r2SCAN gives CsNaV2O6 (C2/c, #15) a cell volume V of 668.8 Å³ and a number of formula units Z of 4.
SevenNet-l3i5+D3(BJ) (machine-learned potential) predicts that NaLiS2 (P63/mmc, #194) has a unit cell volume of 147.2 Å³ and a number of formula units Z of 2.
r2SCAN gives Sr6Ir3ZnCd2 (Cm, #8) a cell volume V (Z = 2) of 837.6 Å³ and a volume per atom of 34.90 Å³.
r2SCAN predicts that ThN2 (C2/m, #12) has a unit-cell volume of 189.2 Å³ and a number of atoms in the cell of 12.
CHGNet 0.3.0+D3(BJ) (machine-learned potential) gives Zn2Si2PSb2As (C2, #5) a cell volume of 373.1 Å³ and a number of formula units Z of 2.
PBEsol gives YNbO4 (I41/amd, #141) a unit-cell volume of 344.6 Å³ and a number of atoms in the cell of 24.
PBEsol gives SrCuGe3 (I4mm) a volume of the unit cell of 195.0 Å³ and a number of atoms in the cell of 10.
r2SCAN+rVV10 gives C12H17ClN3O6 (Fdd2, #43) a unit cell volume (312 atoms) of 2858 Å³.
r2SCAN+rVV10 gives Cs2SnTe4 (Pnma, #62) a cell volume (Z = 4) of 1162 Å³.
r2SCAN gives MgS (P63/mmc, #194) a unit cell volume of 84.48 Å³ and a number of atoms in the cell of 4.
MACE-MPA-0 (machine-learned potential) gives ScSn3Ge4 (Pm-3m) a volume of the conventional unit cell (8 atoms) of 189.4 Å³.
optB86b-vdW predicts that tetragonal TlSe (I4/mcm) has a unit cell volume of 455.7 Å³ and a number of atoms in the cell of 16.